First-principles data

Calculations on D8m pentatungsten trisilicide with r2SCAN yield a unit cell volume of 456.3 Å³ and a number of atoms in the cell of 32.
Calculations on ZrPtGe2 (P4/nmm) with SCAN+rVV10 yield a unit cell volume of 134.4 Å³ and a number of atoms in the cell of 8.